Simulation summary

| Formula | Space group | Functional | Result |
|---|---|---|---|
| RhSiTe | P21/c | DFT (r2SCAN) | avg. Bader charge (Rh) -0.70 e; avg. Bader charge (Si) 0.81 e; avg. Bader charge (Te) -0.11 e |
| Ti6ZnAl | P4/mmm | DFT (r2SCAN) | avg. Bader charge (Ti) 0.49 e; avg. Bader charge (Zn) -1.56 e; avg. Bader charge (Al) -1.39 e |
| Ta3Br7 | Cmce | r²SCAN+rVV10 | avg. Bader charge (Ta) 1.27 e; avg. Bader charge (Br) -0.54 e |
| YCrF6 | Fm-3m | r²SCAN+U | avg. Bader charge (Y) 2.44 e; avg. Bader charge (Cr) 2.11 e; avg. Bader charge (F) -0.76 e |
| SrMg | C2/m | DFT (r2SCAN) | avg. Bader charge (Sr) 1.08 e; avg. Bader charge (Mg) -1.08 e |
| Ba4GeSeBr2 | P2/m | r²SCAN+rVV10 | avg. Bader charge (Ba) 1.33 e; avg. Bader charge (Ge) -2.09 e; avg. Bader charge (Se) -1.46 e; avg. Bader charge (Br) -0.87 e |
| YRhCu | Cmcm | DFT (r2SCAN) | avg. Bader charge (Y) 1.63 e; avg. Bader charge (Rh) -1.33 e; avg. Bader charge (Cu) -0.30 e |
| Zn2(BO3)(OH) | P21 | DFT (r2SCAN) | avg. Bader charge (Zn) 1.36 e; avg. Bader charge (H) 0.61 e; avg. Bader charge (B) 2.42 e; avg. Bader charge (O) -1.44 e |
| YIrF6 | R-3 | DFT (r2SCAN) | avg. Bader charge (Y) 2.43 e; avg. Bader charge (Ir) 1.80 e; avg. Bader charge (F) -0.70 e |
| Sr3Cu2O4I2 | I4/mmm | r²SCAN+U+rVV10 | avg. Bader charge (Sr) 1.55 e; avg. Bader charge (Cu) 1.01 e; avg. Bader charge (O) -1.31 e; avg. Bader charge (I) -0.73 e |
| Ca4GeP | P4/mmm | DFT (r2SCAN) | avg. Bader charge (Ca) 1.32 e; avg. Bader charge (Ge) -2.85 e; avg. Bader charge (P) -2.41 e |
| La6RuIr2Pd | R3 | DFT (r2SCAN) | avg. Bader charge (La) 1.18 e; avg. Bader charge (Ru) -1.74 e; avg. Bader charge (Ir) -1.94 e; avg. Bader charge (Pd) -1.46 e |
| Sr2PdP | P21/m | r²SCAN+rVV10 | avg. Bader charge (Sr) 1.32 e; avg. Bader charge (Pd) -1.16 e; avg. Bader charge (P) -1.47 e |
| C6H8O6U | P-1 | r²SCAN+rVV10 | avg. Bader charge (U) 3.10 e; avg. Bader charge (H) 0.04 e; avg. Bader charge (C) 0.56 e; avg. Bader charge (O) -1.13 e |
| Tl3IrCl6 | P21/c | r²SCAN+rVV10 | avg. Bader charge (Tl) 0.75 e; avg. Bader charge (Ir) 1.06 e; avg. Bader charge (Cl) -0.55 e |
| BaPdPtBi2 | P21/m | r²SCAN+rVV10 | avg. Bader charge (Ba) 1.30 e; avg. Bader charge (Pd) -0.68 e; avg. Bader charge (Pt) -0.87 e; avg. Bader charge (Bi) 0.13 e |
| Ag3BrCl2 | Cc | r²SCAN+rVV10 | avg. Bader charge (Ag) 0.55 e; avg. Bader charge (Br) -0.48 e; avg. Bader charge (Cl) -0.59 e |
| Ca3Pt4Zn7 | C2/m | DFT (r2SCAN) | avg. Bader charge (Ca) 1.42 e; avg. Bader charge (Pt) -1.38 e; avg. Bader charge (Zn) 0.18 e |
| Y2Rh3Sn5 | Cmc21 | DFT (r2SCAN) | avg. Bader charge (Y) 1.67 e; avg. Bader charge (Rh) -1.21 e; avg. Bader charge (Sn) 0.06 e |
| SrRhAg | Imma | DFT (r2SCAN) | avg. Bader charge (Sr) 1.29 e; avg. Bader charge (Rh) -0.85 e; avg. Bader charge (Ag) -0.45 e |
| TiTaWIr | F-43m | DFT (r2SCAN) | avg. Bader charge (Ti) 1.44 e; avg. Bader charge (Ta) 1.14 e; avg. Bader charge (W) -0.65 e; avg. Bader charge (Ir) -1.93 e |
| BaPdIrO6 | P312 | DFT (r2SCAN) | avg. Bader charge (Ba) 1.71 e; avg. Bader charge (Pd) 1.53 e; avg. Bader charge (Ir) 2.25 e; avg. Bader charge (O) -0.91 e |
| MgHfZn17 | R3m | DFT (r2SCAN) | avg. Bader charge (Mg) 1.59 e; avg. Bader charge (Hf) 1.44 e; avg. Bader charge (Zn) -0.18 e |
| K2AgYBr6 | P21/c | r²SCAN+rVV10 | avg. Bader charge (K) 0.85 e; avg. Bader charge (Ag) 0.56 e; avg. Bader charge (Y) 2.08 e; avg. Bader charge (Br) -0.72 e |
| Sc2I3 | C2/m | r²SCAN+rVV10 | avg. Bader charge (Sc) 1.03 e; avg. Bader charge (I) -0.69 e |
| LaMgAg4 | F-43m | DFT (r2SCAN) | avg. Bader charge (La) 1.41 e; avg. Bader charge (Mg) 1.28 e; avg. Bader charge (Ag) -0.67 e |
| ScZrAu6 | Pmm2 | DFT (r2SCAN) | avg. Bader charge (Sc) 1.73 e; avg. Bader charge (Zr) 1.88 e; avg. Bader charge (Au) -0.60 e |
| Hf2BBi | R-3m | DFT (r2SCAN) | avg. Bader charge (Hf) 1.58 e; avg. Bader charge (B) -2.24 e; avg. Bader charge (Bi) -0.91 e |
| MnB | I41/amd | DFT (r2SCAN) | avg. Bader charge (Mn) 0.70 e; avg. Bader charge (B) -0.70 e |
| TiPtIn2 | Cmcm | DFT (r2SCAN) | avg. Bader charge (Ti) 1.30 e; avg. Bader charge (Pt) -1.58 e; avg. Bader charge (In) 0.14 e |
| KCeZnSe3 | Cmcm | r²SCAN+rVV10 | avg. Bader charge (K) 0.83 e; avg. Bader charge (Ce) 1.80 e; avg. Bader charge (Zn) 0.70 e; avg. Bader charge (Se) -1.11 e |
| SrPd2SbAs | P4/nmm | DFT (r2SCAN) | avg. Bader charge (Sr) 1.44 e; avg. Bader charge (Pd) -0.52 e; avg. Bader charge (Sb) -0.10 e; avg. Bader charge (As) -0.31 e |